First-principles data

1. B2 CdY (Pm-3m): vdW-DF2 conventional cell volume 54.97 Å³, number of formula units Z 1
2. Mg2RuH6 (Fm-3m): DFT (r2SCAN) conventional cell volume 288.4 Å³, number of atoms in the cell 36
3. Cu3ZnAsO8 (R-3m): DFT (r2SCAN) conventional cell volume (hexagonal axes, 39 atoms) 401.7 Å³
4. AsBi2Nb2Ta (Imm2): SG4 conventional cell volume 495.1 Å³, number of atoms in the cell 24
5. zinc-blende beryllium telluride: DFT (PBE) conventional cell volume 181.7 Å³, number of formula units Z 4, volume per atom 22.71 Å³
6. Ba2CdF6 (barium cadmium fluoride) (I4/mmm): DFT (r2SCAN) conventional cell volume 298.8 Å³, number of formula units Z 2, volume per atom 16.60 Å³
7. Ta3NbTi2C6 (tantalum niobium titanium carbide) (P3m1): TPSS conventional cell volume 130.9 Å³, number of formula units Z 1, volume per atom 10.91 Å³
8. Ti2MoFe6 (P63/mmc): DFT (r2SCAN) conventional cell volume (Z = 4) 474.8 Å³